Simulation summary

r²SCAN gives the (100) face of VS (vanadium monosulfide) in #63 (S-terminated, with V beneath, from the bulk band edges) a surface electron affinity of 3.7 eV.
r²SCAN predicts that NdPS in #62 has an average on-site force constant of Nd of 136 N/m, an average on-site force constant of P of 150 N/m and an average on-site force constant of S of 115 N/m.